W<sub>4</sub>Rb<sub>4</sub>O<sub>13</sub> in P4/mmm / r2SCAN meta-GGA / cell volume V (42 atoms) 575.0 Å³
Ga<sub>12</sub>La<sub>5</sub>Ba<sub>3</sub> in R-3m / r²SCAN+rVV10 / unit-cell volume (hexagonal axes) 1696 Å³ / number of formula units Z 3 / volume per atom 28.27 Å³
TaBiSn<sub>2</sub>O<sub>6</sub> in R-3 / r2SCAN meta-GGA / unit cell volume (hexagonal axes) 442.2 Å³ / number of atoms in the cell 30 / volume per atom 14.74 Å³
TiGeO4 in I41md / r2SCAN meta-GGA / conventional cell volume (24 atoms) 237.1 Å³ / volume per atom 9.880 Å³
Pd<sub>5</sub>CoTi<sub>2</sub> in I4/mmm / r2SCAN meta-GGA / unit cell volume 229.3 Å³ / number of formula units Z 2
La4Au2O in Cmce / r2SCAN meta-GGA / conventional cell volume 762.7 Å³ / number of atoms in the cell 28
Al<sub>3</sub>InN<sub>4</sub> in R3m / DFT (PBEsol) / cell volume V (hexagonal axes, 24 atoms) 279.8 Å³ / volume per atom 11.66 Å³
CrMo<sub>3</sub>CN<sub>3</sub> in Pm / PET-MAD-S 1.6 (machine-learned potential) / volume of the conventional unit cell 77.30 Å³ / number of atoms in the cell 8
VNpB<sub>4</sub> in Cmmm / r2SCAN meta-GGA / unit cell volume (Z = 4) 243.4 Å³
antifluorite Li<sub>2</sub>S in Fm-3m / r2SCAN meta-GGA / cell volume 184.2 Å³ / number of atoms in the cell 12
TaZr<sub>4</sub>C<sub>5</sub> in I4/m / r2SCAN meta-GGA / volume of the conventional unit cell 252.1 Å³ / number of formula units Z 2
Os<sub>2</sub>ZrEr in P4/mmm / DFT (PBEsol) / unit cell volume (4 atoms) 71.08 Å³ / volume per atom 17.77 Å³